First-principles data

| Compound | Space group | Case | Functional | Mean atomic volume [Å³ per atom] |
|---|---|---|---|---|
| Pb₄GeSn₃ | Amm2, No. 38 | -2.4% (010) biaxial strain | LDA | 35 |
| Ru₄MoTi₃ | P4/mmm, No. 123 | - | PBEsol | 14 |
| VNb₂TaC₄ | P3m1, No. 156 | - | BEEF-vdW | 12 |
| SnCu₂Cl₆ | R3, No. 146 | - | r²SCAN+D3(BJ)-ATM+SOC | 23 |
| Sn₂Ru₃Nb₂ | R3m, No. 160 | - | r²SCAN | 18 |
| Sc4BiPTe2 | P2/m | - | r²SCAN | 24 |
| InYS₂ | R3̄m, No. 166 | - | PBEsol | 25 |
| ZnAgRbO₂ | I4mm, No. 107 | - | r²SCAN+D3(BJ) | 18 |
| TcTlNaCl₆ | P3̄1c, No. 163 | - | r²SCAN+rVV10 | 28 |
| Rh5B2 | P-6m2 | no spin | r²SCAN | 12 |
| Zn₃CuTi₂ | Fmmm, No. 69 | - | r²SCAN | 15 |
| SrPtAl | Pnma | - | r²SCAN | 23 |